Calculated properties

We ran DFT-r2SCAN on Pd4Au5Bi [C2/m] and found that its states at the Fermi level per eV per atom of its element (Pd 4d) is 0.27, its states at the Fermi level per eV per atom of its element (Au 5d) is 0.094, its states at the Fermi level per eV per atom of its element (Bi 6s) is 0.062 and its states at the Fermi level per eV per atom of its element (Bi 6p) is 0.45.